{"formula": "monoclinic Bi1 O3 Y3", "sg": "C2/m, no. 12", "case": "mobile electrons", "xc": "r²SCAN + SOC", "remark": "The undoped crystal's own electrons and holes change the coefficient by 10 μV/K or more up to 10¹⁹ per cm³ at 600 K and up to 10²⁰ at 900 K, and the second set's often at heavier doping and lower temperature too. Those values, of which some even have their sign reversed, hang on the gap, and on giving electrons and holes the same relaxation time. r2SCAN usually makes a gap too narrow. HSE06 gives these bands a gap of 0.70 eV", "peak relaxation-time-normalized power factor at room temperature [×10¹⁰ W/(m K² s)]": 14, "peak relaxation-time-normalized power factor at 600 K [×10¹⁰ W/(m K² s)]": 21, "peak relaxation-time-normalized power factor at 900 K [×10¹⁰ W/(m K² s)]": 27}
{"formula": "tetragonal As1 Be1 Li1", "sg": "P4/nmm, no. 129", "case": "mobile electrons", "xc": "HSE06 + SOC", "peak relaxation-time-normalized power factor at room temperature [×10¹⁰ W/(m K² s)]": 26, "peak relaxation-time-normalized power factor at 600 K [×10¹⁰ W/(m K² s)]": 69, "peak relaxation-time-normalized power factor at 900 K [×10¹⁰ W/(m K² s)]": 110}
{"formula": "hexagonal As1 B1 Ca3 O3", "sg": "P6_3/mmc, no. 194", "case": "mobile electrons", "xc": "r²SCAN + SOC", "peak relaxation-time-normalized power factor at room temperature [×10¹⁰ W/(m K² s)]": 17, "peak relaxation-time-normalized power factor at 600 K [×10¹⁰ W/(m K² s)]": 47, "peak relaxation-time-normalized power factor at 900 K [×10¹⁰ W/(m K² s)]": 66}
{"formula": "tetragonal YOF", "case": "free holes", "xc": "HSE06 + SOC", "peak relaxation-time-normalized power factor at room temperature [×10¹⁰ W/(m K² s)]": 53, "peak relaxation-time-normalized power factor at 600 K [×10¹⁰ W/(m K² s)]": 89, "peak relaxation-time-normalized power factor at 900 K [×10¹⁰ W/(m K² s)]": 110}
{"formula": "orthorhombic Ba4 O10 Pt1 Ti2", "sg": "Cmce, no. 64", "case": "mobile electrons", "xc": "r²SCAN + SOC", "peak relaxation-time-normalized power factor at room temperature [×10¹⁰ W/(m K² s)]": 12, "peak relaxation-time-normalized power factor at 600 K [×10¹⁰ W/(m K² s)]": 21, "peak relaxation-time-normalized power factor at 900 K [×10¹⁰ W/(m K² s)]": 26}
{"formula": "Ba2SiSe4", "sg": "P21/m", "case": "holes", "xc": "HSE06 + SOC", "peak relaxation-time-normalized power factor at room temperature [×10¹⁰ W/(m K² s)]": 11, "peak relaxation-time-normalized power factor at 600 K [×10¹⁰ W/(m K² s)]": 23, "peak relaxation-time-normalized power factor at 900 K [×10¹⁰ W/(m K² s)]": 32}
{"formula": "B1 BaS", "case": "mobile electrons", "xc": "r²SCAN + SOC", "peak relaxation-time-normalized power factor at room temperature [×10¹⁰ W/(m K² s)]": 11, "peak relaxation-time-normalized power factor at 600 K [×10¹⁰ W/(m K² s)]": 29, "peak relaxation-time-normalized power factor at 900 K [×10¹⁰ W/(m K² s)]": 54}
{"formula": "tetragonal Bi1 In2 Te4", "sg": "P4/nnc, no. 126", "case": "free holes", "xc": "HSE06 + SOC", "peak relaxation-time-normalized power factor at room temperature [×10¹⁰ W/(m K² s)]": 6.8, "peak relaxation-time-normalized power factor at 600 K [×10¹⁰ W/(m K² s)]": 13, "peak relaxation-time-normalized power factor at 900 K [×10¹⁰ W/(m K² s)]": 17}
{"formula": "LiNb3O8", "sg": "C2/c", "case": "holes", "xc": "HSE06 + SOC", "peak relaxation-time-normalized power factor at room temperature [×10¹⁰ W/(m K² s)]": 9.2, "peak relaxation-time-normalized power factor at 600 K [×10¹⁰ W/(m K² s)]": 17, "peak relaxation-time-normalized power factor at 900 K [×10¹⁰ W/(m K² s)]": 19}
{"formula": "monoclinic As3 Ga2 In1", "sg": "Cc, no. 9", "case": "mobile electrons", "xc": "r²SCAN + SOC", "remark": "The undoped crystal's own electrons and holes change the coefficient by 10 μV/K or more up to 10¹⁸ per cm³ at 900 K, and the second set's often at heavier doping and lower temperature too. Those values hang on the gap, and on giving electrons and holes the same relaxation time. r2SCAN usually makes a gap too narrow. HSE06 gives these bands a gap of 0.91 eV", "peak relaxation-time-normalized power factor at room temperature [×10¹⁰ W/(m K² s)]": 0.75, "peak relaxation-time-normalized power factor at 600 K [×10¹⁰ W/(m K² s)]": 3.0, "peak relaxation-time-normalized power factor at 900 K [×10¹⁰ W/(m K² s)]": 12}
{"formula": "tetragonal Au2 Ba1 Te2", "sg": "I4_1/amd, no. 141", "case": "mobile electrons", "xc": "HSE06 + SOC", "peak relaxation-time-normalized power factor at room temperature [×10¹⁰ W/(m K² s)]": 6.2, "peak relaxation-time-normalized power factor at 600 K [×10¹⁰ W/(m K² s)]": 17, "peak relaxation-time-normalized power factor at 900 K [×10¹⁰ W/(m K² s)]": 30}
{"formula": "trigonal O7 Tl4 V2", "sg": "P-3m1, no. 164", "case": "free holes", "xc": "r²SCAN + SOC", "peak relaxation-time-normalized power factor at room temperature [×10¹⁰ W/(m K² s)]": 12, "peak relaxation-time-normalized power factor at 600 K [×10¹⁰ W/(m K² s)]": 23, "peak relaxation-time-normalized power factor at 900 K [×10¹⁰ W/(m K² s)]": 30}
{"formula": "monoclinic Ba1 O3 Te1", "sg": "P2_1/m, no. 11", "case": "free holes", "xc": "r²SCAN + SOC", "peak relaxation-time-normalized power factor at room temperature [×10¹⁰ W/(m K² s)]": 23, "peak relaxation-time-normalized power factor at 600 K [×10¹⁰ W/(m K² s)]": 36, "peak relaxation-time-normalized power factor at 900 K [×10¹⁰ W/(m K² s)]": 43}
{"formula": "CdGa4Sb4Se", "sg": "R3m", "case": "holes", "xc": "HSE06 + SOC", "peak relaxation-time-normalized power factor at room temperature with S at least 100 μV K⁻¹ in absolute value [×10¹⁰ W/(m K² s)]": 2.3, "peak relaxation-time-normalized power factor at 600 K with S at least 100 μV K⁻¹ in absolute value [×10¹⁰ W/(m K² s)]": 4.7, "peak relaxation-time-normalized power factor at 900 K with S at least 100 μV K⁻¹ in absolute value [×10¹⁰ W/(m K² s)]": 15}
{"formula": "orthorhombic Cs1 F2 O2 P1", "sg": "Pnma, no. 62", "case": "mobile electrons", "xc": "r²SCAN + SOC", "peak relaxation-time-normalized power factor at 900 K [×10¹⁰ W/(m K² s)]": 15}
{"formula": "tetragonal Ga2 Ge1 Se1", "sg": "I-42d, no. 122", "case": "mobile electrons", "xc": "r²SCAN + SOC", "peak relaxation-time-normalized power factor at room temperature with S at least 100 μV K⁻¹ in absolute value [×10¹⁰ W/(m K² s)]": 0.89}
{"formula": "tetragonal B1 Cu2 In1 Se4", "sg": "I-4, no. 82", "case": "mobile electrons", "xc": "HSE06 + SOC", "peak relaxation-time-normalized power factor at room temperature with S at least 100 μV K⁻¹ in absolute value [×10¹⁰ W/(m K² s)]": 1.5, "peak relaxation-time-normalized power factor at 600 K with S at least 100 μV K⁻¹ in absolute value [×10¹⁰ W/(m K² s)]": 4.1, "peak relaxation-time-normalized power factor at 900 K with S at least 100 μV K⁻¹ in absolute value [×10¹⁰ W/(m K² s)]": 11}
{"formula": "monoclinic Cu2SnS3", "case": "free holes", "xc": "r²SCAN + SOC", "remark": "The undoped crystal's own electrons and holes change the coefficient by 10 μV/K or more up to 10¹⁹ per cm³ at 300 K, up to 10²⁰ at 600 K and up to 10²⁰ at 900 K, and the second set's often at heavier doping and lower temperature too. Those values, of which some even have their sign reversed, hang on the gap, and on giving electrons and holes the same relaxation time. r2SCAN usually makes a gap too narrow. HSE06 gives these bands a gap of 0.57 eV", "peak relaxation-time-normalized power factor at room temperature [×10¹⁰ W/(m K² s)]": 13, "peak relaxation-time-normalized power factor at 600 K [×10¹⁰ W/(m K² s)]": 35, "peak relaxation-time-normalized power factor at 900 K [×10¹⁰ W/(m K² s)]": 51}
{"formula": "Ruddlesden–Popper Nd2Ti2O5S2", "case": "mobile electrons", "xc": "r²SCAN + SOC", "remark": "The undoped crystal's own electrons and holes change the coefficient by 10 μV/K or more up to 10¹⁸ per cm³ at 900 K, and the second set's often at heavier doping and lower temperature too. Those values hang on the gap, and on giving electrons and holes the same relaxation time. r2SCAN usually makes a gap too narrow. In the DFT code and without spin-orbit coupling, HSE06 gives these bands a gap of 2.02 eV", "peak relaxation-time-normalized power factor at room temperature [×10¹⁰ W/(m K² s)]": 9.5, "peak relaxation-time-normalized power factor at 600 K [×10¹⁰ W/(m K² s)]": 18, "peak relaxation-time-normalized power factor at 900 K [×10¹⁰ W/(m K² s)]": 26}
{"formula": "defect chalcopyrite ZnIn2Se4", "case": "free holes", "xc": "HSE06 + SOC", "peak relaxation-time-normalized power factor at room temperature [×10¹⁰ W/(m K² s)]": 7.7, "peak relaxation-time-normalized power factor at 600 K [×10¹⁰ W/(m K² s)]": 27, "peak relaxation-time-normalized power factor at 900 K [×10¹⁰ W/(m K² s)]": 50}
{"formula": "monoclinic Ba1 Ir4 S8", "sg": "C2/m, no. 12", "case": "free holes", "xc": "r²SCAN + SOC", "remark": "The undoped crystal's own electrons and holes change the coefficient by 10 μV/K or more up to 10¹⁹ per cm³ at 900 K, and the second set's often at heavier doping and lower temperature too. Those values hang on the gap, and on giving electrons and holes the same relaxation time. r2SCAN usually makes a gap too narrow. HSE06 gives these bands a gap of 1.61 eV", "peak relaxation-time-normalized power factor at room temperature [×10¹⁰ W/(m K² s)]": 9.2, "peak relaxation-time-normalized power factor at 600 K [×10¹⁰ W/(m K² s)]": 13, "peak relaxation-time-normalized power factor at 900 K [×10¹⁰ W/(m K² s)]": 18}
{"formula": "quartz-type BPO4", "sg": "P3121", "case": "holes", "xc": "r²SCAN + SOC", "peak relaxation-time-normalized power factor at room temperature [×10¹⁰ W/(m K² s)]": 20}
{"formula": "AgZn2AlSe4", "sg": "I-42m", "case": "electrons", "xc": "HSE06 + SOC", "peak relaxation-time-normalized power factor at room temperature [×10¹⁰ W/(m K² s)]": 1.6, "peak relaxation-time-normalized power factor at 600 K [×10¹⁰ W/(m K² s)]": 4.3, "peak relaxation-time-normalized power factor at 900 K [×10¹⁰ W/(m K² s)]": 7.6}
{"formula": "hexagonal Cs1 H4 Li1 N2", "sg": "P6_222, no. 180", "case": "mobile electrons", "xc": "HSE06 + SOC", "peak relaxation-time-normalized power factor at room temperature [×10¹⁰ W/(m K² s)]": 2.8, "peak relaxation-time-normalized power factor at 600 K [×10¹⁰ W/(m K² s)]": 7.6, "peak relaxation-time-normalized power factor at 900 K [×10¹⁰ W/(m K² s)]": 14}